Computed values

When AlPt₂ [#51] is calculated with DFT (r2SCAN), the reflectance (450 nm) is 58 %, the reflectance (550 nm) is 62 %, the reflectance (633 nm) is 65 % and the reflectance (650 nm) is 64 %.
We ran DFT (r2SCAN) on Ga₂Ag₉Sr₃ [#71] and found that its reflectance (450 nm) is 70 %, its reflectance (550 nm) is 73 %, its reflectance (633 nm) is 74 % and its reflectance (650 nm) is 74 %.